Computed values

MnZn3O4 [P-43m] / PBEsol / volume of the conventional unit cell (8 atoms): 96.15 Å³ / volume per atom: 12.02 Å³
full-Heusler Ni2VSn / MS2 / unit cell volume (16 atoms): 213.0 Å³
Gd2CSe [P63mc] / PBE / volume of the conventional unit cell (8 atoms): 167.6 Å³
Ti3MoGa2 [P-3m1] / r2SCAN / cell volume: 93.24 Å³ / number of atoms in the cell: 6
Ta4N5 [I4/m] / r2SCAN / volume of the unit cell: 202.0 Å³ / number of atoms in the cell: 18
ZnIn14TcO24 [P-1] / r2SCAN / unit cell volume: 514.8 Å³ / number of formula units Z: 1 / volume per atom: 12.87 Å³
Ba(NH2)I [Pnma] / r2SCAN+rVV10 / unit cell volume: 446.4 Å³ / number of atoms in the cell: 20
LaRh2As2 [P4/nmm] / PET-OMat-S (machine-learned potential) / unit-cell volume: 188.7 Å³ / number of atoms in the cell: 10 / volume per atom: 18.87 Å³
AuNbSe2 [P63/mmc] / r2SCAN / cell volume V (8 atoms): 171.4 Å³
CsCl-type MgRh / r2SCAN / conventional cell volume: 29.46 Å³ / number of formula units Z: 1 / volume per atom: 14.73 Å³
ScGe2SbS5 [Cm] / HSE06 / conventional cell volume (18 atoms): 426.0 Å³ / volume per atom: 23.67 Å³
D03 Fe3Ge / PET-OMat-S (machine-learned potential) / volume of the unit cell: 185.1 Å³ / number of formula units Z: 4 / volume per atom: 11.57 Å³
NaInS2 [R-3m] / PBEsol / conventional cell volume (hexagonal axes, 12 atoms): 248.7 Å³
Ca3P2O8 [R-3m] / PBEsol / unit cell volume (hexagonal axes): 441.2 Å³ / number of formula units Z: 3 / volume per atom: 11.31 Å³
Rb4IrO4 [C2/m] / PBEsol / unit cell volume (Z = 2): 379.2 Å³
Rb2LaSbTe3S [Pm] / r2SCAN / volume of the conventional unit cell (8 atoms): 301.8 Å³
TbMn2B2 [I4/mmm] / MACE-MPA-0 (machine-learned potential) (remark: not the ground state) / unit cell volume: 122.4 Å³ / number of formula units Z: 2
SrTlMn2F7 [Imma] / PBE+U / unit cell volume: 722.0 Å³ / number of formula units Z: 4
CdI2-type FeI2 / rev-vdW-DF2 / unit cell volume: 89.94 Å³ / number of formula units Z: 1
AuC2N3 [Cmcm] / HSE06+D3 / cell volume V (24 atoms): 365.0 Å³ / volume per atom: 15.21 Å³
Mg2TiB6 [P6/mmm] / r2SCAN / volume of the unit cell (Z = 2): 165.6 Å³
Al4Se3S2 [C2/m] / PET-OMat-S (machine-learned potential) / conventional cell volume: 360.1 Å³ / number of formula units Z: 2 / volume per atom: 20.01 Å³
α-V2O5 [Pmmn] / r2SCAN / cell volume (Z = 2): 178.4 Å³ / volume per atom: 12.74 Å³
BaAgBi [P-6m2] / PET-OMAD-S (machine-learned potential) / conventional cell volume (3 atoms): 98.19 Å³ / volume per atom: 32.73 Å³